DFT results

EuZn2Sb2 in P-3m1, no. 164 | r²SCAN+rVV10 (remark: metallic, and in good metals electrons carry most of the heat) | ratio of bulk modulus to shear modulus: 2.55 | longitudinal sound velocity: 3.42 km s⁻¹ | shear-wave speed cs: 1.73 km s⁻¹ | average speed of sound: 1.94 km s⁻¹ | Debye temperature (ΘD): 196 K | minimal lattice thermal conductivity (k_min): 0.44 W/(m K)
Mn3Fe3(PO4)4 in P2_1, no. 4 | r²SCAN+U | separation of the two highest valence bands in the VBM spin channel: 0.00 eV | energy separation between the spin-up and spin-down valence-band maxima: 0.03 eV
NaLi2BiBr6 in R-3, +0.75% biaxial strain in the (0001) plane | r2SCAN | min. optical phonon freq. at Γ (imag. as negative): 44.65 cm⁻¹ | mean clamped-ion dielectric constant: 3.514 | directionally averaged long-wavelength refractive index: 1.875 | ne − no: -0.173
Ba3V4O13 in C2/c, no. 15, negative charge carriers (e⁻) | HSE06+SOC (remark: The electrons are so heavy that they may hop rather than move in bands, which the calculation assumes) | (S²σ/τ)_max at T = 300 K: 1.9 ×10¹⁰ W/(m K² s) | (S²σ/τ)_max at T = 600 K: 1.2 ×10¹⁰ W/(m K² s) | (S²σ/τ)_max at T = 900 K: 0.96 ×10¹⁰ W/(m K² s)
Na2Ca3Cl8 in C2/m, no. 12 | r²SCAN+rVV10 | m*_DOS (electrons): 0.51 m₀ | effective density of states at the conduction band edge at 300 K: 9e+18 per cm³ | gap to the next-higher conduction band: 0.06 eV | hole effective mass: 4.4 m₀ | valence-band density-of-states effective mass: 7.2 m₀ | effective density of states in the valence band at 300 K: 4.8e+20 per cm³
Sc3Mn2RhSi3 in Amm2, no. 38 | r2SCAN | K0: 112 GPa
BeTl2SnTe4 in Fmm2, no. 42 | PBEsol | calculated VBM–CBM gap: 0.00 eV
Mn4Al11 in P-1 | r2SCAN | K0: 93 GPa
zinc chromate(VI) in C2/m, no. 12 | r2SCAN | average volume per atom: 12.2 Å3/atom
CsLiF2 in C2/c, no. 15 | r2SCAN | K0: 32 GPa
Tl2GeIBrCl2 in I4mm, no. 107 | r²SCAN+rVV10 | number of electrons in occupied 5p states per I atom: 5.2 | occupied I 5p band center relative to the valence band maximum: -2.32 eV | number of electrons in occupied 4p states per Br atom: 5.4 | occupied Br 4p band center relative to the valence band maximum: -2.92 eV | number of electrons in occupied 3p states per Cl atom: 5.4 | occupied Cl 3p band center relative to the valence band maximum: -4.07 eV
Ti2MnNiGe2 in P2_1/m, no. 11 | r²SCAN+rVV10 | total magnetic moment per atom: 0.00 μB/atom
C6H16Cl2N2O3 in P21 | r²SCAN+rVV10 shifted to the HSE06 gap | direct absorption edge (α = 1 μm⁻¹): 7.13 eV | calculated absorption edge offset above Eg: 0.23 eV | direct absorption edge (α = 10 μm⁻¹): 7.56 eV | 589 nm absorption coefficient due to k-conserving transitions: 0.00 per μm | limiting efficiency of a 0.5-micrometre-thick solar cell based on the direct absorption spectrum: 0.0 %
RaPb2P2 in R-3m, no. 166 | HSE06 | calculated smallest valence-to-conduction band separation at the same k-point: 0.41 eV | calculated band gap in the presence of spin-orbit coupling: 0.20 eV | calculated minimum vertical band gap in the presence of SOC: 0.20 eV
NdNiB5O10 in P2_1/c, no. 14 | r²SCAN+U | modulus of elasticity in shear: 83.9 GPa | modulus of elasticity in tension: 216 GPa | Poisson's coefficient ν: 0.28 | calculated density: 4.46 g cm⁻³ | B: 163 GPa | A^U: 0.53
ZrVO4 in I4_1md, no. 109 | r²SCAN+U | main component Vzz of the EFG tensor at Zr: 9.59 ×10²¹ V/m² | quadrupole asymmetry parameter for zirconium: 0.10 | Zr quadrupolar coupling constant CQ (absolute value): 40.8 MHz | highest NQR transition frequency for Zr: 12.2 MHz | main component Vzz of the EFG tensor at V: 8.04 ×10²¹ V/m² | quadrupole asymmetry parameter for vanadium: 0.93
Ba3HfRu2O9 in P63/mmc | r2SCAN | calculated density: 7.50 g cm⁻³
Ca5PtAg2 in Pbam, no. 55 | r2SCAN | reflectance at a wavelength of 450 nm: 55 % | reflectance at a wavelength of 550 nm: 65 % | reflectance at a wavelength of 633 nm: 70 % | reflectance at a wavelength of 650 nm: 70 %
BaGeTeO6 in P-6c2, no. 188, (0001) facet, half a plane of Ba termination above 3 O, from the bulk band edges | r2SCAN | surface EA: 0.44 eV
NaLiBe2Sb2 in P-3m1, no. 164 | PBEsol (remark: doubtful) | cell length c: 7.877 angstrom
Y2MnRu5B2 in P4/mbm, no. 127 | r²SCAN+SOC | magnetic polarization J (spin only): 0.18 T
Pt2AgSn4 in R-3m, no. 166, Al atom occupying a Sn lattice site (4-fold site), 1 out of 16 | r²SCAN-L | density of states within about 0.4 eV of the Fermi energy: 0.361 states/eV per atom
Nb2MoMn in Pmma, no. 51 | r2SCAN | number of electrons in occupied 4d states per Nb atom: 4.2 | barycentre of the filled part of the Nb 4d band referenced to the Fermi energy: -2.30 eV | number of electrons in occupied 4d states per Mo atom: 5.3 | barycentre of the filled part of the Mo 4d band referenced to the Fermi energy: -2.18 eV | number of electrons in occupied 3d states per Mn atom: 5.7 | barycentre of the filled part of the Mn 3d band referenced to the Fermi energy: -2.20 eV
Ba3Al4O9 in R-3m, no. 166 | r2SCAN | min. optical phonon freq. at Γ (imag. as negative): 36.87 cm⁻¹ | mean clamped-ion dielectric constant: 3.829 | directionally averaged long-wavelength refractive index: 1.957 | ne − no: 0.021